Calculated properties

Formula, Symmetry, Theory, Result
Al₁₀Ir₂Y, Cmcm, DFT-r2SCAN, cell volume (Z = 4) 834.1 Å³
Ba₃MgNb₃₂O₅₆, P1, DFT-r2SCAN, unit cell volume 1151 Å³; number of atoms in the cell 92; volume per atom 12.51 Å³